When La2Nb2O5Se2 in I4/mmm is calculated with DFT (r2SCAN), the current spin polarization is 43 %.

We ran DFT (r2SCAN) on Sr2PtAlO6 in R-3m and found that its current spin polarization is -99 %.

When KCoTaS₃ in P2₁/m, No. 11 is calculated with DFT (r2SCAN), the current spin polarization is 4 %.

We ran DFT (r2SCAN) on K₃SrAm₂O₆ in C2/m, No. 12 and found that its current spin polarization is 100 %.